compound & space group & system & functional & result \\
\hline
CaOsFeP2 & I-4m2 & - & TM & density of states within about 0.2 eV of the Fermi energy 0.415 states/eV per atom \\
elemental lead & I4/mmm & - & optB88-vdW & density of states within about 0.2 eV of the Fermi energy 0.565 states/eV per atom; average Fermi velocity 13.07 10⁵ m/s; elastic constant C11 39.62 GPa; elastic constant C12 42.76 GPa; elastic constant C13 36.70 GPa; elastic constant C33 61.89 GPa \\
iridium monoboride & Cmcm & - & HSEsol & density of states within about 0.2 eV of the Fermi energy 0.073 states/eV per atom \\
MAX-phase Zr2InN & - & biaxial ε∥ = +2%, (11-20) plane & r2SCAN meta-GGA & density of states within about 0.2 eV of the Fermi energy 0.417 states/eV per atom; E_strained − E_unstrained 12.09 meV per atom; mean in-plane stress (negative in compression) 5.340 GPa \\